Simulation summary

At the MACE-MPA-0 (machine-learned potential) level, rutile (titanium(IV) oxide) shows a volume of the unit cell (Z = 2) of 64.08 Å³.

According to r²SCAN, 6H-BaO₃Tc (P6₃/mmc, #194) has a volume of the unit cell (30 atoms) of 406.8 Å³.